First-principles data

Calculations on Ba3PtS2 (Immm, #71) (calculated at 300 K) with r2SCAN+rVV10 yield a lattice thermal conductivity (a) of 3.5 W/(m K), a lattice thermal conductivity (b) of 4.4 W/(m K) and a lattice thermal conductivity (c) of 3.2 W/(m K). With r2SCAN, we obtain for half-Heusler ZrRhSb (calculated at 300 K) a lattice thermal conductivity of 20 W/(m K), an isotopically pure lattice thermal conductivity of 21 W/(m K), a lattice thermal conductivity in 100 nm grains of 12 W/(m K), a lattice thermal diffusivity of 11 mm²/s, an isochoric heat capacity of 1.88 MJ/(m³ K) and a heat capacity weighted anharmonic linewidth percent of frequency of 0.32.